rVV10 run on Sn3S4Se2 (P3m1), Cl substituting for Se (site 1 of 2), 1 in 14 (remark: doubtful) finished: energy of substitution = -1.2 eV
r2SCAN run on chalcopyrite CaGeN2 finished: elastic constant C11 = 311 GPa, elastic constant C12 = 74.7 GPa, elastic constant C13 = 95.2 GPa, elastic constant C33 = 114 GPa, elastic constant C44 = 90.1 GPa, elastic constant C66 = 15.3 GPa
r2SCAN run on Al2O3 (aluminum oxide) (R3m) finished: ΔE_hull = 107 meV per atom, cohesion energy = 6.34 eV/atom, volumetric mass density = 3.75 g/cc [experiment: Al2O3 (corundum, R-3c): density 4 g/cm³ (298 K); Al2O3 (phase not stated): cohesive energy 6.3761 eV per atom (298.15 K, enthalpy of atomisation at 298 K)]
rVV10 run on hexagonal Sb2Te (P-3m1), beryllium at the antimony position (Be_Sb) (site 1 of 3), on 1 of 24 sublattice sites finished: energy of substitution = 1.4 eV